{"formula": "Ir4NbCa2Ge3", "sg": "P-4m2, tetragonal", "xc": "DFT (r2SCAN)", "nearest neighbours (Ir–Ge) [Å]": 2.47, "nearest neighbours (Nb–Ir) [Å]": 2.55, "nearest neighbours (Ca–Ge) [Å]": 3.16}